## Bi₃Sn₃La₂ in Pmmm, orthorhombic
r²SCAN+rVV10 results
electrons per atom (filled shells, La 5d): 2.2
band centre from the Fermi level (filled shells, La 5d): -2.89 eV
electrons per atom (filled shells, La 4f): 0.2
band centre from the Fermi level (filled shells, La 4f): -1.12 eV
electrons per atom (filled shells, Sn 5s): 1.6
band centre from the Fermi level (filled shells, Sn 5s): -6.96 eV

## CaAsSe₃ in P1, triclinic
r²SCAN+rVV10 results
electrons per atom (filled shells, As 4s): 1.8
band centre from the valence band top (filled shells, As 4s): -10.50 eV
electrons per atom (filled shells, As 4p): 2.9
electrons per atom (filled shells, Se 4p): 4.6
band centre from the valence band top (filled shells, Se 4p): -2.26 eV

## Cr₂LaC₂ in Fddd, orthorhombic
DFT-r2SCAN results
electrons per atom (filled shells, La 5d): 2.1
electrons per atom (filled shells, La 4f): 0.2
band centre from the Fermi level (filled shells, La 4f): -2.10 eV
electrons per atom (filled shells, Cr 3d): 4.9
band centre from the Fermi level (filled shells, Cr 3d): -2.36 eV
electrons per atom (filled shells, C 2p): 3.3

## PdLa₄Ge in Pmmn, orthorhombic
DFT-r2SCAN results
electrons per atom (filled shells, Ge 4s): 1.3
band centre from the Fermi level (filled shells, Ge 4s): -8.12 eV
electrons per atom (filled shells, Ge 4p): 2.8
band centre from the Fermi level (filled shells, Ge 4p): -2.07 eV

## IrCoCuO₆ in P-1, triclinic
r²SCAN+U results
electrons per atom (filled shells, O 2p): 4.8
band centre from the Fermi level (filled shells, O 2p): -3.76 eV

## W₂AlCuO₈ in P2/c, monoclinic
DFT-r2SCAN results
electrons per atom (filled shells, O 2p): 4.9
band centre from the valence band top (filled shells, O 2p): -5.54 eV

## IrRhNb₂ in P4/mmm, tetragonal
DFT-r2SCAN results
electrons per atom (filled shells, Nb 4d): 4.1
band centre from the Fermi level (filled shells, Nb 4d): -2.59 eV
electrons per atom (filled shells, Rh 4d): 8.2
band centre from the Fermi level (filled shells, Rh 4d): -2.97 eV
electrons per atom (filled shells, Ir 5d): 7.9
band centre from the Fermi level (filled shells, Ir 5d): -3.22 eV

## ZrAlCuS₄ in Imma, orthorhombic
DFT-r2SCAN results
electrons per atom (filled shells, Cu 3d): 9.7
band centre from the valence band top (filled shells, Cu 3d): -1.62 eV
electrons per atom (filled shells, Al 3p): 1.7
electrons per atom (filled shells, Zr 4d): 2.5
electrons per atom (filled shells, S 3p): 4.7
band centre from the valence band top (filled shells, S 3p): -3.44 eV